Calculated properties

MgLa2FeSe3S3 in R3 by PBEsol → cell volume V (hexagonal axes, 30 atoms) 634.3 Å³
MnCoNiSi in F-43m by r2SCAN → cell volume V (Z = 4) 182.6 Å³
SrIn2O4 in P21/m by MACE-MPA-0 (machine-learned potential) → cell volume V (14 atoms) 212.9 Å³, volume per atom 15.21 Å³
VPb3 in Pm-3n by PBEsol → cell volume V (Z = 2) 206.2 Å³
Sc4Co2Sn5 in P2/m by r2SCAN → cell volume V (Z = 1) 225.9 Å³, volume per atom 20.54 Å³
ScAl7N8 in Cm by r2SCAN → cell volume V (32 atoms) 347.8 Å³
TiMo3S2Se6 in P3m1 by GFN1-xTB (tight binding) (remark: doubtful: it relaxed to a cell whose proportions differ from the given one's by over 8%) → cell volume V (12 atoms) 233.3 Å³
AuAl3P4 in P3m1 by GFN1-xTB (tight binding) → cell volume V (8 atoms) 170.9 Å³, volume per atom 21.37 Å³
SrPbTi2O6 in Fm-3m by MACE-MPA-0 (machine-learned potential) → cell volume V (Z = 4) 497.0 Å³
La8Pd2Se2SO3 in C2/m by MACE-MPA-0 (machine-learned potential) → cell volume V 747.4 Å³, number of atoms in the cell 32
Ag2Cr2O7 in P-1 by r²SCAN+rVV10 → cell volume V (22 atoms) 280.9 Å³
rock-salt SnTe by r2SCAN → cell volume V (8 atoms) 258.6 Å³, volume per atom 32.32 Å³
Ru2Co3Cu5 in P-6m2 by PBE → cell volume V 121.6 Å³, number of atoms in the cell 10, volume per atom 12.16 Å³
HfAu3 in Pmmn by B3LYP → cell volume V 151.8 Å³, number of atoms in the cell 8, volume per atom 18.98 Å³
Zr3VC2N2 in R-3m by PET-OMat-S (machine-learned potential) (remark: not the ground state) → cell volume V (hexagonal axes, 24 atoms) 283.4 Å³
AsBN2 in R3m by rev-vdW-DF2 → cell volume V (hexagonal axes, 12 atoms) 147.2 Å³
Ti2RhAl3 in P3m1 by r2SCAN → cell volume V (Z = 1) 95.10 Å³
YNbIr2Sb2 in Pmn21 by PET-MAD-S 1.6 (machine-learned potential) → cell volume V (12 atoms) 260.4 Å³
rock-salt ZrN in Fm-3m by optB86b-vdW → cell volume V 95.96 Å³, number of formula units Z 4, volume per atom 12.00 Å³
Li4Co3NiO8 in R-3m by PET-OMat-S (machine-learned potential) → cell volume V (hexagonal axes) 398.0 Å³, number of atoms in the cell 48
Ca2HfPtO6 in C2/m by PBE → cell volume V (20 atoms) 246.1 Å³
HfSc3 in P-6m2 by PET-OMAD-S (machine-learned potential) → cell volume V 91.65 Å³, number of formula units Z 1, volume per atom 22.91 Å³
GaAl5P6 in Pmm2 by GFN1-xTB (tight binding) → cell volume V 259.3 Å³, number of atoms in the cell 12
Ga2PAs in P3m1 by PBE → cell volume V (4 atoms) 88.95 Å³
NaLi(BF4)2 in F-43m by PBE → cell volume V 574.1 Å³, number of formula units Z 4
ZrPtGeSi in Pmn21 by WC → cell volume V (Z = 2) 134.7 Å³
TiAu2Al in Fm-3m by PBEsol → cell volume V (Z = 4) 259.0 Å³, volume per atom 16.19 Å³
CsSnI2Br perovskite in P4/mmm by SCAN → cell volume V (5 atoms) 225.7 Å³
BaMg3S4 in P63/mmc by r2SCAN → cell volume V 331.7 Å³, number of formula units Z 2
RbZr5ON5 in P21/m by r2SCAN → cell volume V 317.3 Å³, number of atoms in the cell 24
MgCdSn2Sb4 in I-4 by HSE06 → cell volume V 1668 Å³, number of formula units Z 6
InAlSb2 in P-4m2 by LDA → cell volume V 122.7 Å³, number of formula units Z 1